Calculated properties

We ran a dielectric-dependent hybrid with spin–orbit coupling on the PbZrₓHf₁₋ₓO₃ (x = 0.25)–LaScₓLu₁₋ₓO₃ (x = 0.25) heterointerface, pseudomorphic on BaSnO₃(001) (remark: this method failed a lab check: barrier for electrons) and found that its electron barrier from the first layer into the second is 2.559 eV.